Formula & Space group & Functional & Remark & Result & experiment \\
\hline
lithium gallium tantalum nitride LiGa$_2$TaN$_4$ & No. 7 & r²SCAN & - & electronic permittivity 5.41; lowest optical vibration at Γ 108 cm⁻¹; highest vibration at Γ, with the longitudinal shift 846 cm⁻¹; mean frequency of the polar vibrations 427 cm⁻¹ & - \\
Na2CrF4 & P21/c & HSE06 & - & electronic permittivity 2.02; refractive index 1.42; birefringence 0.036; reflectance below the gap 0.030; electronic polarisability 5.38 Å³ per formula unit & - \\
FeCu$_2$YSr$_2$O$_7$ & No. 46 & r2SCAN+U and HSE06 & - & electronic permittivity 4.37; ionic permittivity 10.2; refractive index 2.09; birefringence 0.105; reflectance below the gap 0.125; electronic polarisability 21.3 Å³ per formula unit & - \\
calcium oxide CaO$_2$ & No. 15 & r²SCAN & - & electronic permittivity 3.20; ionic permittivity 5.76; refractive index 1.79; birefringence 0.170; reflectance below the gap 0.080; electronic polarisability 3.73 Å³ per formula unit & CaO2 (tetragonal, I4/mmm): refractive index = 1.895 (at 589 nm) \\
BaAg2S2 & P-3m1 & r²SCAN & - & electronic permittivity 6.42; ionic permittivity 8.63; refractive index 2.53; birefringence 0.023; reflectance below the gap 0.188; electronic polarisability 18.5 Å³ per formula unit & - \\
Zn$_3$B$_2$O$_6$ & No. 2 & HSE06 & - & electronic permittivity 2.84; refractive index 1.69; birefringence 0.090; reflectance below the gap 0.065; electronic polarisability 11.3 Å³ per formula unit & Zn3B2O6 (phase not stated): refractive index = 1.669 (at 589 nm, least principal value) \\
tantalum tungsten oxide Ta$_2$W$_2$O$_{11}$ & No. 5 & r2SCAN+U & - & electronic permittivity 4.87; lowest optical vibration at Γ 36 cm⁻¹; highest vibration at Γ, with the longitudinal shift 1003 cm⁻¹; lowest polar vibration 36 cm⁻¹; static birefringence 1.97 & - \\
lead oxide Pb$_3$O$_4$ & No. 55 & r²SCAN & - & electronic permittivity 5.91; lowest optical vibration at Γ 31 cm⁻¹; highest vibration at Γ, with the longitudinal shift 518 cm⁻¹; lowest polar vibration 46 cm⁻¹; static birefringence 1.64 & - \\
SnSr$_2$S$_3$F$_2$ & No. 62 & r²SCAN & - & electronic permittivity 4.19; ionic permittivity 6.10; refractive index 2.05; birefringence 0.086; reflectance below the gap 0.118; electronic polarisability 20.7 Å³ per formula unit & - \\
tantalum ruthenium arsenide TaRuAs & No. 216 & r²SCAN & - & electronic permittivity 18.0; ionic permittivity 11.0; refractive index 4.24; birefringence 0.000; reflectance below the gap 0.382; electronic polarisability 10.6 Å³ per formula unit & - \\
sodium lithium aluminum phosphide Na$_2$LiAlP$_2$ & No. 64 & r²SCAN & - & electronic permittivity 6.07; ionic permittivity 5.84; refractive index 2.46; birefringence 0.251; reflectance below the gap 0.178; electronic polarisability 16.9 Å³ per formula unit & - \\
CdZnS2 & P3m1 & HSE06 & - & electronic permittivity 5.14; refractive index 2.27; birefringence 0.048; reflectance below the gap 0.150; electronic polarisability 12.4 Å³ per formula unit & - \\
silver gold oxide AgAu$_2$O$_4$ & No. 88 & HSE06 & - & electronic permittivity 8.93; refractive index 2.99; birefringence 0.230; reflectance below the gap 0.249; electronic polarisability 15.7 Å³ per formula unit & - \\
NaSn$_2$As$_3$O$_{12}$ & No. 167 & r²SCAN & has imaginary modes & electronic permittivity 2.91; refractive index 1.71; birefringence 0.019; reflectance below the gap 0.068; electronic polarisability 24.8 Å³ per formula unit; highest polar longitudinal frequency 1036 cm-1 & - \\
Bi$_2$NdO$_4$Br & No. 123 & HSE06 & - & electronic permittivity 5.19; refractive index 2.28; birefringence 0.182; reflectance below the gap 0.152; electronic polarisability 20.2 Å³ per formula unit & - \\
manganese titanium sulfide MnTi$_2$S$_6$ & No. 12 & HSE06 & - & electronic permittivity 12.3; refractive index 3.51; birefringence 1.707; reflectance below the gap 0.310; electronic polarisability 33.0 Å³ per formula unit & - \\
magnesium cobalt fluoride MgCoF$_6$ & No. 148 & r2SCAN+U and HSE06 & - & electronic permittivity 2.62; ionic permittivity 2.69; refractive index 1.62; birefringence 0.012; reflectance below the gap 0.056; electronic polarisability 7.49 Å³ per formula unit & - \\
Sc$_2$Sr$_3$O$_5$Se & No. 123 & HSE06 & - & electronic permittivity 4.18; refractive index 2.04; birefringence 0.004; reflectance below the gap 0.118; electronic polarisability 22.4 Å³ per formula unit & - \\
AcZrNbO6 & Pna21 & PBE0 & - & electronic permittivity 4.38; lowest optical vibration at Γ 55 cm⁻¹; highest vibration at Γ, with the longitudinal shift 835 cm⁻¹ & - \\
GaInZnTe$_2$Se$_2$ & No. 1 & r2SCAN and r2SCAN+rVV10 & - & electronic permittivity 7.80; ionic permittivity 3.10; refractive index 2.79; birefringence 0.099; reflectance below the gap 0.224; electronic polarisability 33.3 Å³ per formula unit & - \\
LaFeIrO6 & P312 & r2SCAN+U and HSE06 & - & electronic permittivity 6.21; ionic permittivity 24.0; refractive index 2.49; birefringence 0.409; reflectance below the gap 0.182; electronic polarisability 18.2 Å³ per formula unit & - \\
Ba-Ca-Sn compound Ba$_3$CaSn$_2$ & No. 72 & r²SCAN & - & electronic permittivity 14.7; ionic permittivity 14.9; refractive index 3.83; birefringence 0.135; reflectance below the gap 0.343; electronic polarisability 50.4 Å³ per formula unit & - \\
magnesium zinc antimonide Mg$_2$ZnSb$_2$ & No. 156 & HSE06 & - & electronic permittivity 14.2; refractive index 3.77; birefringence 0.146; reflectance below the gap 0.337; electronic polarisability 24.0 Å³ per formula unit & - \\
perovskite PbCaO$_3$ & - & HSE06 & - & electronic permittivity 4.93; refractive index 2.22; birefringence 0.036; reflectance below the gap 0.144; electronic polarisability 9.26 Å³ per formula unit & - \\
magnesium scandium vanadium oxide MgSc$_2$VO$_6$ & No. 1 & HSE06 & - & electronic permittivity 4.30; refractive index 2.07; birefringence 0.097; reflectance below the gap 0.122; electronic polarisability 13.5 Å³ per formula unit & - \\
CaZrF6 & Cmme & r²SCAN & has imaginary modes & electronic permittivity 2.42; refractive index 1.56; birefringence 0.005; reflectance below the gap 0.047; electronic polarisability 7.85 Å³ per formula unit; highest polar longitudinal frequency 645 cm-1 & - \\
BaSeF$_6$ & No. 166 & r²SCAN & has imaginary modes & electronic permittivity 2.72; refractive index 1.65; birefringence 0.057; reflectance below the gap 0.060; electronic polarisability 10.3 Å³ per formula unit; highest polar longitudinal frequency 530 cm-1 & - \\
BaWF7 & P21/m & r2SCAN+U and HSE06 & has imaginary modes & electronic permittivity 2.42; refractive index 1.55; birefringence 0.029; reflectance below the gap 0.047; electronic polarisability 9.94 Å³ per formula unit; highest polar longitudinal frequency 656 cm-1 & - \\
CuYSrSeS$_2$ & No. 63 & HSE06 & - & electronic permittivity 5.67; refractive index 2.38; birefringence 0.169; reflectance below the gap 0.167; electronic polarisability 20.2 Å³ per formula unit & - \\
silver indium fluoride Ag$_5$InF$_8$ & No. 12 & r²SCAN & has imaginary modes & electronic permittivity 3.12; refractive index 1.77; birefringence 0.037; reflectance below the gap 0.077; electronic polarisability 21.6 Å³ per formula unit; highest polar longitudinal frequency 458 cm-1 & - \\
silver nickel fluoride Ag$_2$Ni$_3$F$_8$ & No. 12 & HSE06 & - & electronic permittivity 2.43; refractive index 1.56; birefringence 0.013; reflectance below the gap 0.048; electronic polarisability 13.6 Å³ per formula unit & - \\
Cs3B6H12S4Br & P63mc & r²SCAN & - & electronic permittivity 2.94; ionic permittivity 2.57; refractive index 1.71; birefringence 0.004; reflectance below the gap 0.069; electronic polarisability 38.9 Å³ per formula unit & - \\